DFT results

Ir4CuNi3 (space group Pmm2, no. 25); MACE-MPA-0 (machine-learned potential); volume of the unit cell (Z = 1) 103.8 Å³
zinc-blende AlP (space group F-43m); GGA-PBEsol; volume of the unit cell (Z = 4) 164.2 Å³; volume per atom 20.53 Å³
In3GaScAlN6 (space group Cm, no. 8); GGA-PBEsol; unit-cell volume 328.3 Å³; number of formula units Z 2; volume per atom 13.68 Å³
Na3SrTa4O12 (space group Amm2, no. 38); r²SCAN; unit cell volume (Z = 2) 487.2 Å³
TaAu3Zn2 (space group P4/mmm, no. 123); GGA-PBEsol; unit cell volume 95.46 Å³; number of atoms in the cell 6
MgHgZn6SeSTe6 (space group Cm, no. 8); HSE; unit-cell volume (32 atoms) 902.9 Å³; volume per atom 28.22 Å³
InTiF4 (space group Pnma, no. 62); r²SCAN+U; volume of the conventional unit cell (48 atoms) 778.6 Å³
3R-NbS2 (space group R3m, no. 160); r²SCAN; volume of the conventional unit cell (hexagonal axes) 186.1 Å³; number of formula units Z 3